Crystal, Space group, Theory, Result
CdGa4As4Se, R3m, DFT (r2SCAN), volume of the unit cell (hexagonal axes) 714.0 Å³; number of atoms in the cell 30; volume per atom 23.80 Å³
Ba2NiCl6, P21/c, r2SCAN+U+rVV10, volume of the unit cell 474.1 Å³; number of atoms in the cell 18